Computed values

Formula	Space group	System	Functional	Remark	Result
CrPbAsO6	P312	-	r²SCAN+U	-	field gradient Vzz (Pb) -9.71 ×10²¹ V/m²; field gradient's asymmetry (Pb) 0.00; field gradient Vzz (Cr) -9.11 ×10²¹ V/m²; field gradient's asymmetry (Cr) 0.00; quadrupole coupling size (Cr) 33.0 MHz; highest NQR line (Cr) 16.5 MHz
cubic ZnSe (110)/tetragonal NdOBr (001), fit 2	-	-	r²SCAN+rVV10	-	work of separation 0.163 J/m²; shortest distance across 3.47 Å; interface dipole 0.0328 eV
C6H12N2O4	P-1	4 GPa	r2SCAN	-	calculated band gap 3.38 eV
Ge4PbC3	P3m1	-	OFR2	-	formation energy 0.76 eV/atom
Si0.5625Ge0.4375/Si0.21875Ge0.6875Sn0.09375 on a (001) Ge substrate	-	-	HSE06 + spin-orbit coupling	-	electron barrier from the first layer into the second 0.432 eV; hole barrier from the first layer into the second -0.318 eV; calculated first layer's gap 0.640 eV; calculated second layer's gap 0.753 eV
InAg2SeS2	Cc	(001)-plane biaxial strain: +3%	r2SCAN	-	calculated band gap 0.00 eV
GdLuCu2Ge2 (gadolinium lutetium copper germanide)	P3m1	-	r2SCAN	-	states at the Fermi level per eV per atom of its element (Gd 5d) 0.27; states at the Fermi level per eV per atom of its element (Gd 4f) 0.011; states at the Fermi level per eV per atom of its element (Lu 5d) 0.23; states at the Fermi level per eV per atom of its element (Lu 4f) 0.001; states at the Fermi level per eV per atom of its element (Cu 3d) 0.058; states at the Fermi level per eV per atom of its element (Ge 4s) 0.004
CaFe2Br8	C2/m	-	r²SCAN+U+rVV10	-	distance to the next valence band of its spin 0.00 eV
Mg3Cu8In	R3m	-	r2SCAN	-	plasma frequency 6.21 eV; rms Fermi velocity 7.25 ×10⁵ m/s; resistivity times mean free path 10.5 ×10⁻¹⁶ Ω m²; lowest plasma frequency 5.97 eV; highest plasma frequency 6.67 eV; resistivity times mean free path along best axis 9.10 ×10⁻¹⁶ Ω m²
ZrCs2Ge3O9	P6_3/m	-	r2SCAN	-	electron mass (in the ab plane) 0.55 m_e; electron mass (along c) 0.40 m_e
AgAuP3	C2/m	electrons	HSE06 + spin-orbit coupling	-	Seebeck coefficient at 900 K (doping 1e+18 per cm³) -286 μV/K; Seebeck coefficient at 900 K (doping 1e+19 per cm³) -297 μV/K; Seebeck coefficient at 900 K (doping 1e+20 per cm³) -140 μV/K
gallium(II) sulfide	P-6m2	-	r²SCAN+rVV10	-	hole mass (in the ab plane) 2.5 m_e; hole mass (along c) 0.21 m_e
fcc Al (100)/tetragonal Ba2CaWO6 (110)	-	-	r²SCAN+rVV10	-	shortest distance across 1.73 Å; interface dipole 2.67 eV
MgGa4Al intermetallic	P6/mmm	-	r2SCAN	-	interband ε2 (0.5 eV) 112; interband ε2 (0.75 eV) 175; interband ε2 (1 eV) 75; interband ε2 (1.25 eV) 55; interband ε2 (1.5 eV) 28; interband ε2 (2 eV) 14
RhPt2Cu	Cmmm	-	r2SCAN	-	states at Fermi level with spin-orbit coupling 0.82 per eV per atom; cohesive energy with spin-orbit coupling 4.98 eV/atom
CsCl-type HgLa	-	-	r2SCAN	-	unscreened plasma energy of free electrons 4.82 eV; lowest plasmon 7.50 eV; plasmonic quality −ε1/ε2 at 633 nm 0.33; sunlight absorbed by an opaque piece 36 %; daylight through a 10 nm film 29 %; mean interband ε2 from 800 to 2500 nm 32
Ba8Au5 intermetallic	C2/m	(11-1)-oriented surface	r2SCAN	-	work function 2.43 eV
Cu3ZnFe4O12 (copper zinc iron oxide)	Im-3	-	r²SCAN+U	-	site moments (Cu) 0.08 μB
C12H17ClFNO	P2_1	-	r²SCAN+rVV10	-	field gradient Vzz (F) 27.2 ×10²¹ V/m²; field gradient's asymmetry (F) 0.17
MoRu2RhAl2 intermetallic	P4mm	-	r2SCAN	-	density of states within about 0.2 eV of the Fermi level 0.533 states/eV per atom
P63/mmc C(0001) on Pnma Sr2Si(001)	-	-	r²SCAN+rVV10 with HSE06 band edges	this method failed a lab check: a barrier's change between two metals on one substrate	electron barrier 0.64 eV; hole barrier 0.15 eV
YHfPt6 intermetallic	R-3m	-	r2SCAN	-	formation energy -1.09 eV/atom
AgBa2SbO6	I4/m	-	r2SCAN	-	elastic constant (C16) 0.7 GPa
lanthanum zirconate	C2/m	Cl atom occupying an O lattice site (Cl_O), Wyckoff 2c, x = 0, y = 0, z = 0.5, in the chemical potential limit that most favors the defect	r²SCAN with HSE06 band edges	-	formation energy with Fermi level at valence band top (charge +1) -2.93 eV; formation energy with Fermi level at valence band top (charge 0) 1.80 eV; formation energy with Fermi level at valence band top (charge -1) 6.82 eV
La2Ni	C2/m	-	r2SCAN	-	elastic constant (C44) 10.0 GPa; elastic constant (C55) 12.5 GPa; elastic constant (C66) 12.7 GPa; elastic constant (C15) -5.4 GPa; elastic constant (C25) -0.4 GPa; elastic constant (C35) 8.2 GPa
RbLiCdCl4 (rubidium lithium cadmium chloride)	P2_1/m	-	r²SCAN+rVV10 shifted to the HSE06 gap	-	onset of direct absorption at 1 per μm 5.06 eV; calculated onset above band gap 0.06 eV; onset of direct absorption at 10 per μm 5.76 eV; direct absorption at 589 nm 0.00 per μm; efficiency of an ideal solar cell 0.5 μm thick by direct absorption 0.0 %
ThK2SeS2	C2/m	600 K	r²SCAN+rVV10	-	median free path (heat carriers) 9.8 nm; median speed (heat carriers) 1.9 km/s; median lifetime (heat carriers) 4.7 ps
BaLuCuSe3 (barium lutetium copper selenide)	Cmcm	-	r²SCAN+rVV10	-	energy above hull 0.0 meV/atom; cohesive energy 4.99 eV/atom; density 6.86 g/cm³
CsTlNiBr6 (cesium thallium nickel bromide)	P312	-	r²SCAN+U+rVV10	-	formation energy -0.92 eV/atom
Sr3Fe2RuO9 (strontium iron ruthenium oxide)	P-3m1	-	r²SCAN+U	-	interband ε2 (3 eV) 5.2; interband ε2 (5 eV) 2.0
YCsSiO4	P2_1/m	-	r2SCAN	-	field gradient Vzz (Si) -2.08 ×10²¹ V/m²; field gradient's asymmetry (Si) 0.57
Bi6TeO12	R-3	N atom occupying an O lattice site (N_O), Wyck. 18f, x/a = 0.04, y/b = 0.17, z/c = 0.88	r²SCAN+rVV10 with HSE06 band edges	-	zero phonon line (electron capture at charge 0) 2.33 eV; relaxation energy (electron capture at charge 0) 0.77 eV; mean phonon energy (electron capture at charge 0) 49 meV; lower bound on the Huang Rhys factor (electron capture at charge 0) 15.7; classical barrier to nonradiative capture (electron capture at charge 0) 0.80 eV; emission peak if radiative (electron capture at charge 0) 1.56 eV